Simulation summary

ZnIn22SnO32 (space group R3m, no. 160) by r²SCAN+rVV10, from the optical spectrum => plasma energy of the free electrons 2.19 eV
β-divanadium nitride by r²SCAN, from the optical spectrum => plasma energy of the free electrons 3.52 eV
MgTiIn2 (space group P4/mmm, no. 123) by r²SCAN+rVV10, from the optical spectrum => plasma energy of the free electrons 3.50 eV
MgSc4Te4Se (space group R3m, no. 160) by r²SCAN+rVV10, from the optical spectrum => plasma energy of the free electrons 2.52 eV
Hf2CCl2 (space group P-3m1) by r²SCAN, from the optical spectrum => plasma energy of the free electrons 2.68 eV
MgPtSn (space group P-62m, no. 189) by r²SCAN, from the optical spectrum => plasma energy of the free electrons 5.16 eV
TaGe (space group P2_13, no. 198) by r²SCAN, from the optical spectrum => plasma energy of the free electrons 4.35 eV
SrNd2B15H2 (space group P4/mmm, no. 123) by r²SCAN, from the optical spectrum => plasma energy of the free electrons 3.95 eV